BEEF-vdW gives monoclinic Br1 S1 Sc1 in C2/m a lowest optical phonon at the zone centre (negative if imaginary) of 33.22 cm⁻¹.
MEAM (force field) gives L10 CoPt in P4/mmm (-1.2% uniaxial strain along [110]) a lowest optical phonon at the zone centre (negative if imaginary) of 171.7 cm⁻¹.
r2SCAN gives rhombohedral Cs1 O8 Rb1 Sr1 Te2 in R3m a lowest optical phonon at the zone centre (negative if imaginary) of -63.49 cm⁻¹, a mean electronic relative permittivity of 2.874, a long-wavelength refractive index (mean over directions) of 1.695 and a birefringence (extraordinary less ordinary index) of -0.017.
rVV10 gives triclinic Al2 C6 Cl10 N2 Se4 in P-1 a lowest optical phonon at the zone centre (negative if imaginary) of 33.26 cm⁻¹.
HSE06 predicts that monoclinic As4 Mg1 Si2 Zn1 in Pc has a lowest optical phonon at the zone centre (negative if imaginary) of 62.17 cm⁻¹.
r2SCAN gives rhombohedral C1 N1 Ti1 V1 in R3m a lowest optical phonon at the zone centre (negative if imaginary) of 186.4 cm⁻¹.
PBEsol gives rhombohedral ordered Sc0.5In0.5N in R-3m a lowest optical phonon at the zone centre (negative if imaginary) of 133.2 cm⁻¹, a mean electronic relative permittivity of 9.094, a long-wavelength refractive index (mean over directions) of 3.016 and a birefringence (extraordinary less ordinary index) of -0.088.
SevenNet-l3i5 (machine-learned potential) gives tetragonal Cu1 Ga4 Ni2 in I4/mmm a lowest optical phonon at the zone centre (negative if imaginary) of 23.01 cm⁻¹.